According to TM, Ti2VSi2Ge (Cmmm) has a conventional cell volume (Z = 2) of 169.2 Å³ and a volume per atom of 14.10 Å³.